Computed values

Within r2SCAN, Cr₅Ir (space group #65) is found to have a magnetic moment of 3.1 μB/formula unit. Sr₆Ni₂ZnGe (space group #25) was studied in r2SCAN, where its magnetic moment equals 0.47 μB/formula unit. quaternary Heusler MnRhCoSn was studied in MS-B86bl, where its magnetic moment equals 5.07 μB/formula unit. Within PBEsol, HfMn₃Ga₈ (space group #156) (remark: another spin order may be lower) is found to have a magnetic moment of 9.63 μB/formula unit. Within PBE, HfVO4 (space group Cmmm) (remark: other calculations of this phase find no net moment) is found to have a magnetic moment of 1.00 μB/formula unit. Ti₃Cu₄Zn (space group #123) was studied in r2SCAN, where its magnetic moment equals 2.4 μB/formula unit. CdNi₄Mn₇F₂₄ (space group #3) was studied in r2SCAN+U, where its magnetic moment equals 0.00 μB/formula unit. Mn₅Fe₂O₄S₄ (space group #119) was studied in r2SCAN, where its magnetic moment equals 5.00 μB/formula unit. In2Te5 (space group C2/m) was studied in r2SCAN+rVV10, where its magnetic moment equals 0.00 μB/formula unit. 1T-manganese diselenide (space group #164) was studied in rVV10, where its magnetic moment equals 2.88 μB/formula unit. Ca₃Mg (space group #194) was studied in r2SCAN, where its magnetic moment equals 0.2 μB/formula unit. Within r2SCAN+rVV10, Sr₃BiO (space group #221) is found to have a magnetic moment of 0.00 μB/formula unit. rock-salt ytterbium monoselenide (space group #225) was studied in r2SCAN+rVV10, where its magnetic moment equals 0.00 μB/formula unit. Cu₂P (space group #225) was studied in revTPSS, where its magnetic moment equals 0.00 μB/formula unit. KEuP₃O₉ (space group #188) was studied in r2SCAN, where its magnetic moment equals 7.0 μB/formula unit. Y₆Ga₂O (space group #14) was studied in r2SCAN, where its magnetic moment equals 3.99 μB/formula unit. Within PBEsol, ScOs₄B₄ (space group #142) is found to have a magnetic moment of 0.00 μB/formula unit. ScHf₄N₅ (space group #87) was studied in r2SCAN, where its magnetic moment equals 0.00 μB/formula unit. Y₂MnSeS₃ (space group #166) was studied in PBEsol (remark: another spin order may be lower), where its magnetic moment equals 5.00 μB/formula unit. Within r2SCAN, K₂ZrMoN₄ (space group #82) is found to have a magnetic moment of 0.00 μB/formula unit. Within r2SCAN, FeCo₃Ni₁₂ (space group #38) (remark: another spin order may be lower) is found to have a magnetic moment of 17.56 μB/formula unit. Within LDA, FeMoAl (space group #164) (remark: not the ground state) is found to have a magnetic moment of 1.63 μB/formula unit. SmMnAlO₅ (space group #55) was studied in r2SCAN+U (remark: 4f moments left out), where its magnetic moment equals 0.00 μB/formula unit. Within r2SCAN, CaGdNi2Al4 (space group Amm2) is found to have a magnetic moment of 7.61 μB/formula unit.